Computed values

CaZnF4 (I41/a) by HSEsol -> unit-cell volume 298.1 Å³, number of formula units Z 4
NV₃ (P6₃22) by r2SCAN meta-GGA -> unit cell volume (8 atoms) 90.84 Å³, volume per atom 11.36 Å³